First-principles data

r²SCAN+rVV10 predicts that P42/nmc HgI2(001) on F-43m GaAs(110) has an ideal work of separation of 0.182 J m⁻², a smallest cross-interface atomic separation of 3.62 Å and an interface dipole barrier of -0.0587 eV. r²SCAN+SOC gives positive charge carriers (holes) in rhombohedral CuAsO3 in R-3 (remark: The undoped crystal's own electrons and holes change the coefficient by 10 μV/K or more up to 10²¹ per cm³ at 300 K, up to 10²¹ at 600 K and up to 10²¹ at 900 K, and the second set's often at heavier doping and lower temperature too. Those values, of which some even have their sign reversed, hang on the overlap, and on giving electrons and holes the same relaxation time. r2SCAN can close a real gap. HSE06 gives these bands a gap of 0.80 eV; The holes are so heavy that they may hop rather than move in bands, which the calculation assumes) a Seebeck coefficient at 600 K and a carrier concentration of 1e+18 cm⁻³ of -60 uV/K, a Seebeck coefficient at 600 K and a carrier concentration of 1e+19 cm⁻³ of -60 uV/K, a Seebeck coefficient at 600 K and a carrier concentration of 1e+20 cm⁻³ of -60 uV/K and a Seebeck coefficient at 600 K and a carrier concentration of 1e+21 cm⁻³ of -46 uV/K. HSE06 gives orthorhombic RbAgS in Cmcm a computed minimum direct band gap of 3.42 eV and a computed band gap with SOC of 3.01 eV. LDA gives SrNiMn2 in R3m (remark: not the ground state) a density of electronic states g(E) within roughly 0.2 eV on either side of the Fermi level of 1.170 states/eV per atom, a mean Fermi velocity ⟨vF⟩ of 2.056 10⁵ m/s, a spin polarization around the Fermi energy of -57.66 % and a maximum spin magnetic moment on a single atom of 3.421 μ_B. r²SCAN predicts that tetragonal Sr2Pt3Ga4Ge in P-4m2 has an ε″ (interband, 0.5 eV) of 62, an ε″ (interband, 0.75 eV) of 38, an ε″ (interband, 1 eV) of 33, an ε″ (interband, 1.25 eV) of 30, an ε″ (interband, 1.5 eV) of 28 and an ε″ (interband, 2 eV) of 18. HSE06 predicts that the (010) surface of beta-Sn2P2O7 in P-1 (ending in Sn over O, from the bulk band edges) has a conduction band minimum below the vacuum level of 1.68 eV. r²SCAN predicts that cubic K2USnO6 in Fm-3m has an average net Bader charge per K atom of 0.85 e, an average net Bader charge per U atom of 3.00 e, an average net Bader charge per Sn atom of 2.59 e and an average net Bader charge per O atom of -1.21 e. r²SCAN with HSE06 band edges predicts that the Ni_{Lu} defect in rhombohedral LuBi(BO3)2 in R-3 has a (+/0) level relative to the valence band maximum of 0.82 eV, a donor ionization energy (+/0) of 4.43 eV, an acceptor ionization energy (0/−) of 1.16 eV, a (0/−) level's depth below the conduction band minimum of 4.08 eV, a (−/3−) level relative to the valence band maximum of 4.36 eV and a (−/3−) level's depth below the conduction band minimum of 0.89 eV.